Computed values

r²SCAN + SOC gives holes in beta-Mg2P2O7 (space group C2/m, #12) a maximum PF/τ at room temperature of 9.0 ×10¹⁰ W/(m K² s), a maximum PF/τ at 600 K of 18 ×10¹⁰ W/(m K² s) and a maximum PF/τ at 900 K of 24 ×10¹⁰ W/(m K² s).
r²SCAN + SOC gives electrons in BiOS (space group I4/mmm) (remark: The undoped crystal's own electrons and holes change the coefficient by 10 μV/K or more up to 10¹⁸ per cm³ at 600 K and up to 10¹⁹ at 900 K, and the second set's often at heavier doping and lower temperature too. Those values hang on the gap, and on giving electrons and holes the same relaxation time. r2SCAN usually makes a gap too narrow. HSE06 gives these bands a gap of 0.92 eV) a maximum PF/τ at room temperature of 3.9 ×10¹⁰ W/(m K² s), a maximum PF/τ at 600 K of 9.6 ×10¹⁰ W/(m K² s) and a maximum PF/τ at 900 K of 17 ×10¹⁰ W/(m K² s).
r²SCAN + SOC gives mobile electrons in hexagonal K2Se2 (space group P-62m, #189) (remark: The undoped crystal's own electrons and holes change the coefficient by 10 μV/K or more up to 10¹⁸ per cm³ at 900 K, and the second set's often at heavier doping and lower temperature too. Those values hang on the gap, and on giving electrons and holes the same relaxation time. r2SCAN usually makes a gap too narrow. HSE06 gives these bands a gap of 1.54 eV) a maximum PF/τ at room temperature of 30 ×10¹⁰ W/(m K² s), a maximum PF/τ at 600 K of 71 ×10¹⁰ W/(m K² s) and a maximum PF/τ at 900 K of 110 ×10¹⁰ W/(m K² s).
r²SCAN + SOC gives holes in rhombohedral Ba2SrTeO6 (space group R-3, #148) a maximum PF/τ at room temperature of 24 ×10¹⁰ W/(m K² s), a maximum PF/τ at 600 K of 30 ×10¹⁰ W/(m K² s) and a maximum PF/τ at 900 K of 34 ×10¹⁰ W/(m K² s).